With PET-MAD-S 1.6 (machine-learned potential), we obtain for In$_5$GaAlN$_7$ (R3m) a C44 of 103.4 GPa, a Poisson's ratio (Voigt–Reuss–Hill average) of 0.288, a speed of sound (longitudinal, polycrystalline) of 6.502 km s⁻¹, an isotropic aggregate V$_S$ of 3.545 km s⁻¹ and a Debye temperature Θ$_D$ from the average sound velocity of 521.5 K.
With PET-OMAD-S (machine-learned potential), we obtain for ScGa$_3$Al$_2$N$_6$ (P$\bar{4}$m2) a C44 of 86.80 GPa, a Poisson's ratio (Voigt–Reuss–Hill average) of 0.307, a speed of sound (longitudinal, polycrystalline) of 7.743 km s⁻¹, an isotropic aggregate V$_S$ of 4.087 km s⁻¹ and a Debye temperature Θ$_D$ from the average sound velocity of 602.4 K.
Calculations on Cr$_4$PdGaS$_8$ (F$\bar{4}$3m) with GGA-PBEsol yield a C44 of 30.79 GPa, a maximum local spin moment of 2.598 μ_B and a Poisson's ratio (Voigt–Reuss–Hill average) of 0.432.
With MEAM (force field), we obtain for FeNi5 (P-62m) a C44 of 68.37 GPa, a Poisson's ratio (Voigt–Reuss–Hill average) of 0.303, a speed of sound (longitudinal, polycrystalline) of 5.793 km s⁻¹, an isotropic aggregate V$_S$ of 3.079 km s⁻¹ and a Debye temperature Θ$_D$ from the average sound velocity of 458.3 K.